Calculated properties

formula	symmetry	system	functional	remark	result	experiment
SiO2	P21/c	ε_biax = -2.4% in the (001) plane	r2SCAN+D3(BJ)-ATM	-	lowest zone-center optical phonon frequency (negative if imaginary) 48.33 cm^-1; ε∞ (isotropic average) 2.304; zero-frequency electronic refractive index (directional average) 1.518	unstrained SiO2 (amorphous, fused silica glass): refractive index 1.458 (at 589 nm); unstrained SiO2 (α-quartz, P3121): electronic permittivity 2.4
rhombohedral GaLaO3	-	under 5 GPa pressure	r2SCAN	-	lowest zone-center optical phonon frequency (negative if imaginary) 35.23 cm^-1; mean κ_lat (T = 300 K) 4.051 W/m-K; 300 K lattice thermal conductivity (LTC) transverse to the c axis 3.652 W/m-K; κL along the c axis at room temperature 4.850 W/m-K; mean phonon thermal conductivity κph at room temperature, excluding phonon-isotope scattering 4.062 W/m-K	-
ScIn2Ga2N5	R3m	-	r2SCAN	-	lowest zone-center optical phonon frequency (negative if imaginary) 54.36 cm^-1	-
Bi2O2Se	I4/mmm	-	AM05	-	lowest zone-center optical phonon frequency (negative if imaginary) 50.50 cm^-1	-
Pt5Pd	Cmmm	-	PET-MAD-S 1.6 (machine-learned potential)	-	lowest zone-center optical phonon frequency (negative if imaginary) 93.10 cm^-1	-
Hf3Se5Te	P3m1	-	r2SCAN+D3(BJ)	-	lowest zone-center optical phonon frequency (negative if imaginary) 17.19 cm^-1	-
GaCe3N	Pm-3m	-	r2SCAN	doubtful	lowest zone-center optical phonon frequency (negative if imaginary) 86.04 cm^-1	-
AlBN2	Pmc21	-	r2SCAN	-	lowest zone-center optical phonon frequency (negative if imaginary) 264.4 cm^-1; mean κ_lat (T = 300 K) 59.72 W/m-K; mean phonon thermal conductivity κph at room temperature, excluding phonon-isotope scattering 60.72 W/m-K	-
Ga3Y2N5	Imm2	-	PBEsol	-	lowest zone-center optical phonon frequency (negative if imaginary) 110.8 cm^-1	-
MgCd2S2Te	P3m1	-	HSE06	-	lowest zone-center optical phonon frequency (negative if imaginary) 35.16 cm^-1	-
In2Ga5N6Sb	R3m	-	r2SCAN	-	lowest zone-center optical phonon frequency (negative if imaginary) 24.16 cm^-1	-
Al2AsSbO8	Cmmm	-	r2SCAN	-	lowest zone-center optical phonon frequency (negative if imaginary) 171.3 cm^-1	-
NbO	R-3m	-	PBEsol	-	lowest zone-center optical phonon frequency (negative if imaginary) 252.8 cm^-1	-
La3CuAl3Ge2	P-62m	-	PET-MAD-S 1.6 (machine-learned potential)	-	lowest zone-center optical phonon frequency (negative if imaginary) 61.83 cm^-1	-
AuAgRhSc	Pmmm	-	PBEsol	-	lowest zone-center optical phonon frequency (negative if imaginary) 112.2 cm^-1; e-ph coupling constant 0.076; conduction-electron mean free path at room temperature 46.73 nm	-
Hf2WSn3	R-3m	-	HSE06	-	lowest zone-center optical phonon frequency (negative if imaginary) -79.92 cm^-1	-